Simulation summary

According to PET-OMat-S (machine-learned potential), CuAl3 (I4/mmm, No. 139) has a cell volume (Z = 2) of 120.6 Å³.
At the DFT-PBE level, MoWSb2 (P-3m1, No. 164) shows a volume of the unit cell of 86.86 Å³ and a number of formula units Z of 1.
At the DFT (r2SCAN) level, KCrO2 (R-3m, No. 166) shows a unit cell volume (hexagonal axes) of 143.4 Å³ and a number of formula units Z of 3.
At the DFT-PBEsol level, Hf3Co2Cu (P4/mmm, No. 123) shows a conventional cell volume of 92.79 Å³, a number of formula units Z of 1 and a volume per atom of 15.47 Å³.
According to HISS, Mn2InB2 (Cmmm, No. 65) has a volume of the unit cell of 99.93 Å³ and a number of atoms in the cell of 10.
According to DFT-PBE, Cs2FI (R-3m, No. 166) has a unit cell volume (hexagonal axes, 12 atoms) of 502.3 Å³.
At the DFT-PBEsol level, ScInNb2O8 (P2, No. 3) shows a volume of the unit cell (Z = 1) of 141.6 Å³.
According to hybrid DFT (HSE06), InYTe2 (R3m, No. 160) has a conventional cell volume (hexagonal axes) of 414.2 Å³, a number of formula units Z of 3 and a volume per atom of 34.51 Å³.
At the DFT-PBEsol level, PtLi6 (C2/m, No. 12) shows a conventional cell volume of 218.0 Å³ and a number of formula units Z of 2.
According to PBEsol+D3(BJ), N2O (Pnma, No. 62) has a cell volume V (12 atoms) of 188.5 Å³.
At the DFT-PBEsol level, ordered Cs0.5Rb1.5RhSb2 (Amm2, No. 38) shows a unit cell volume (20 atoms) of 685.1 Å³ and a volume per atom of 34.26 Å³.
According to AM05, ScInAl2N4 (P4/mmm) has a unit cell volume of 82.58 Å³, a number of atoms in the cell of 8 and a volume per atom of 10.32 Å³.
According to PET-OMAD-S+D3(BJ) (machine-learned potential), Sn3P4 (P-43m, No. 215) has a volume of the unit cell (7 atoms) of 162.5 Å³.
At the DFT-PBEsol level, Zr3Cu2As2Te2 (R-3m, No. 166) shows a volume of the conventional unit cell (hexagonal axes) of 545.1 Å³ and a number of atoms in the cell of 27.
According to r²SCAN+D3(BJ), Ag2SnS2Se (Cmc21, No. 36) has a cell volume (24 atoms) of 602.8 Å³ and a volume per atom of 25.12 Å³.
At the DFT (LDA) level, CsInO2 (P63/mmc, No. 194) shows a unit cell volume of 128.6 Å³ and a number of formula units Z of 2.
According to DFT-PBE, wurtzite BN has a unit-cell volume of 23.88 Å³ and a number of atoms in the cell of 4.
According to r²SCAN+rVV10, Cu3S8 (R-3, No. 148) has a volume of the unit cell (hexagonal axes, 33 atoms) of 562.0 Å³.
At the DFT (r2SCAN) level, RuPd4Zn5 (P4/mmm) shows a conventional cell volume of 138.5 Å³, a number of formula units Z of 1 and a volume per atom of 13.85 Å³.
At the DFT (r2SCAN) level, ordered Sr0.5Ca0.5 (Pmma, No. 51) shows a unit cell volume (4 atoms) of 198.1 Å³.
At the DFT (r2SCAN) level, ScPtIn (P-62m, No. 189) shows a volume of the unit cell (9 atoms) of 174.6 Å³.
At the DFT-PBE level, Mg2CuO3 (Immm, No. 71) shows a volume of the unit cell of 115.6 Å³ and a number of formula units Z of 2.
According to DFT-PBE, Li3BeMnN4 (I-4) has a unit cell volume of 172.3 Å³ and a number of atoms in the cell of 18.
At the DFT-PBE level, FeSe (P63mc, No. 186) (remark: not the ground state) shows a unit-cell volume (4 atoms) of 88.00 Å³ and a volume per atom of 22.00 Å³.
At the DFT (r2SCAN) level, PrPdSn (P-62m, No. 189) shows a unit cell volume of 211.0 Å³ and a number of atoms in the cell of 9.
At the DFT (r2SCAN) level, MgIrGa (I4mm, No. 107) shows a unit cell volume of 90.78 Å³ and a number of atoms in the cell of 6.
According to DFT-PBEsol, BaSr4Ta4O15 (P3m1) has a unit cell volume (24 atoms) of 322.9 Å³ and a volume per atom of 13.45 Å³.
According to DFT-PBEsol, ordered Cd0.5Hg0.5S (P-4m2, No. 115) has a unit-cell volume of 100.6 Å³, a number of atoms in the cell of 4 and a volume per atom of 25.16 Å³.
At the DFT-PBEsol level, ordered Cs0.5Rb0.5HSe (Pm, No. 6) shows a unit-cell volume (6 atoms) of 182.7 Å³.
At the mBEEF level, La2Co4GeSb3 (P-4m2) shows a volume of the unit cell of 186.6 Å³ and a number of formula units Z of 1.
At the DFT-PBEsol level, ordered AlP0.25As0.75 (Pc, No. 7) shows a conventional cell volume (16 atoms) of 356.4 Å³ and a volume per atom of 22.28 Å³.
At the DFT (r2SCAN) level, alpha-CsPbCl3 shows a cell volume of 182.6 Å³ and a number of atoms in the cell of 5.